First-principles data

At the r2SCAN+rVV10 with HSE06 band edges level, the erbium (10-11)/CdZnTe2 (112) [zincblende (110)] contact (remark: this method failed a lab check: a barrier's change between two metals on one substrate; 4f levels left out) shows an electron Schottky barrier of 0.419 eV and a hole Schottky barrier of 1.11 eV. At the r2SCAN+U level, trigonal RhFeSrO6 (P312, #149) shows a magnetic moment of 0.00 Bohr magnetons per atom. At the r²SCAN level, tetragonal Rh4SmB4 (P4_2/nmc, #137) shows a lightness (L*) of 77, a b* of -2 and a C*ab of 3. According to r2SCAN+rVV10, orthorhombic GaInBa2S5 (Cmc2_1, #36) (300 K) has an upper cut-off frequency enclosing 50% of the integrated spectral thermal conductivity κ(ω) of 33 cm-1 and an upper cut-off frequency enclosing 90% of the integrated spectral thermal conductivity κ(ω) of 144 cm-1.